Computed values

* NaC10NF14 (P-1): r2SCAN+rVV10 magnitude of the N quadrupole coupling constant 5.33 MHz, highest ν_NQR(N) 5.27 MHz
* CsK2NbO4 (I-42m): r2SCAN meta-GGA magnitude of the K quadrupole coupling constant 6.39 MHz, highest ν_NQR(K) 3.19 MHz, Vzz(Nb) 1.67 ×10²¹ V/m², asymmetry parameter of the electric field gradient at Nb 0.00, magnitude of the Nb quadrupole coupling constant 12.9 MHz, highest ν_NQR(Nb) 2.15 MHz
* RbVBP2O8(OH) (P21/c): r2SCAN+U magnitude of the V quadrupole coupling constant 9.85 MHz, highest ν_NQR(V) 2.10 MHz, Vzz(H) 4.31 ×10²¹ V/m², asymmetry parameter of the electric field gradient at H 0.07, magnitude of the H quadrupole coupling constant 0.298 MHz, highest ν_NQR(H) 0.228 MHz
* CsPbCuS2 (P2/c): r2SCAN+rVV10 magnitude of the S quadrupole coupling constant 6.78 MHz, highest ν_NQR(S) 3.47 MHz
* TiTaNb2 (P4/mmm): r2SCAN meta-GGA magnitude of the Ta quadrupole coupling constant 429 MHz, highest ν_NQR(Ta) 91.9 MHz, Vzz(Nb) -4.40 ×10²¹ V/m², asymmetry parameter of the electric field gradient at Nb 0.74, magnitude of the Nb quadrupole coupling constant 34.0 MHz, highest ν_NQR(Nb) 5.41 MHz
* Ni9InGe2 (P4/mmm): r2SCAN meta-GGA magnitude of the Ge quadrupole coupling constant 3.03 MHz, highest ν_NQR(Ge) 0.505 MHz
* BaPdCu (P-6m2): r2SCAN meta-GGA magnitude of the Pd quadrupole coupling constant 123 MHz, highest ν_NQR(Pd) 36.9 MHz, Vzz(Cu) 5.89 ×10²¹ V/m², asymmetry parameter of the electric field gradient at Cu 0.00, magnitude of the Cu quadrupole coupling constant 31.3 MHz, highest ν_NQR(Cu) 15.7 MHz
* Mg6NbGa12 (R-3): r2SCAN meta-GGA magnitude of the Nb quadrupole coupling constant 15.6 MHz, highest ν_NQR(Nb) 2.60 MHz
* ScIrGaAl4 (P4/mmm): r2SCAN meta-GGA magnitude of the Ga quadrupole coupling constant 9.63 MHz, highest ν_NQR(Ga) 4.81 MHz, Vzz(Al) 4.65 ×10²¹ V/m², asymmetry parameter of the electric field gradient at Al 0.71, magnitude of the Al quadrupole coupling constant 16.5 MHz, highest ν_NQR(Al) 4.58 MHz
* CsNaZrTe3 (Cmcm): r2SCAN+rVV10 magnitude of the Na quadrupole coupling constant 0.563 MHz, highest ν_NQR(Na) 0.282 MHz, Vzz(Zr) 3.11 ×10²¹ V/m², asymmetry parameter of the electric field gradient at Zr 0.69, magnitude of the Zr quadrupole coupling constant 13.2 MHz, highest ν_NQR(Zr) 3.68 MHz
* Gd2Ge2O7 (Fd-3m): r2SCAN meta-GGA magnitude of the Ge quadrupole coupling constant 4.80 MHz, highest ν_NQR(Ge) 0.800 MHz
* NiPtAl2 (P4/mmm): r2SCAN meta-GGA magnitude of the Al quadrupole coupling constant 1.61 MHz, highest ν_NQR(Al) 0.435 MHz